DFT results

Formula; Space group; experimental value; Theory; Result
KBeH₃; Pm-3m; -; r2SCAN; "ρ 1.83 g/cc; cohesive energy per atom 2.37 eV/atom"
NbCo₂Pd; I4/mmm; -; r2SCAN; "ρ 9.57 g/cc; formation energy with respect to competing phases 132 meV per atom; cohesive energy per atom 5.06 eV/atom; total DOS at the Fermi energy 0.63 per eV per atom"
NaTmF₄; Cmcm; -; r2SCAN; "ρ 6.14 g/cc; formation energy with respect to competing phases 59 meV per atom"
TlMnSe₂; P6₃/mmc; -; r2SCAN; "ρ 7.26 g/cc; cohesive energy per atom 3.26 eV/atom; total DOS at the Fermi energy 0.35 per eV per atom"
O3-NaTiO₂; -; -; r²SCAN+U; "ρ 3.87 g/cc; formation energy with respect to competing phases -24 meV per atom"
Be₄OF₆; Pmn2₁; -; r²SCAN+rVV10; "ρ 2.54 g/cc; cohesive energy per atom 5.54 eV/atom"
RbSbF₆ (rubidium hexafluoroantimonate); R-3; -; r2SCAN; "ρ 4.14 g/cc; formation energy with respect to competing phases -272 meV per atom; cohesive energy per atom 3.86 eV/atom"
TiN (titanium nitride); P6₃/mmc; TiN (cubic, Fm-3m): density 5.4 g/cm³ (293 K); PBEsol; "ρ 5.523 g/cc; average nearest-neighbor distance 2.105 angstrom; unit-cell parameter a 2.912 angstrom; c lattice constant 5.067 angstrom; average of the 6 shortest interatomic distances from the Ti site 2.105 angstrom"
YIn₃Cl₆; P2₁; -; r²SCAN+rVV10; "ρ 3.63 g/cc; cohesive energy per atom 3.69 eV/atom"
Ba₂AsCl; R-3m; -; r²SCAN+rVV10; "ρ 4.45 g/cc; formation energy with respect to competing phases -17 meV per atom; cohesive energy per atom 4.24 eV/atom"
CaFe2O4-type strontium yttrium oxide; -; density 5.28 g/cm³ (polycrystal, 298 K, 98.8% dense, geometric measurement); r2SCAN; "ρ 5.34 g/cc; cohesive energy per atom 6.68 eV/atom"
LuAuTe₂; Pna2₁; -; r²SCAN+rVV10; "ρ 9.11 g/cc; formation energy with respect to competing phases 37 meV per atom; cohesive energy per atom 4.30 eV/atom"